Computed values

Task: estimate the r2SCAN result for intermetallic Ba2Ag5Zn3 (space group P-4m2).
Answer: volume-specific absorption cross-section σ_abs/V of a small sphere in H₂O (400–700 nm) 25 μm²/μm³ and volume-specific absorption cross-section σ_abs/V of a small sphere in H₂O (700–1350 nm) 4.5 μm²/μm³

Q: What does r2SCAN+D3(BJ)-ATM+SOC give for intermetallic NbPd2 (space group Immm)?
A: The mean density of states in a window of roughly ±0.2 eV centred on E_F is 0.595 states/eV per atom and the mean Fermi speed is 5.629 10⁵ m/s.

Task: estimate the HSE06+BSE result for C7H8S (space group P21) (+1.2% equibiaxial strain in (010)).
Answer: lowest direct exciton binding energy 1.243 eV and n at 589 nm including e–h interaction 1.871

Task: estimate the HSE06 result for magnesium cadmium sulfide (MgCd3S4) (space group P3m1).
Answer: atomic volume 24.8 Å³ per atom

Q: What does r2SCAN+rVV10 give for a film of hexagonal Ti2GaC(0001) on cubic YB6(111)?
A: The interfacial work of separation is 3.28 J m⁻², the d_min (film–substrate) is 2.21 angstrom and the contact potential is 0.270 eV.

Task: estimate the r2SCAN+rVV10 result for Na3Ba2YbBiSb2 (space group Amm2).
Answer: energy above the convex hull 29 meV/atom, atomization energy per atom 2.99 eV/atom, density 5.46 g/cm^3 and formation energy with SOC -0.950 eV/atom

Q: What does HSE06+BSE give for monoclinic AlNbO4?
A: The lowest direct exciton binding energy is 1.083 eV, the lowest bright exciton energy is 4.432 eV and the n at 589 nm including e–h interaction is 2.084.

Task: estimate the r2SCAN+rVV10 result for a film of orthorhombic Pd2B(101) on monoclinic Ta6S(001).
Answer: interfacial work of separation 4.72 J m⁻², d_min (film–substrate) 2.24 angstrom and contact potential 1.42 eV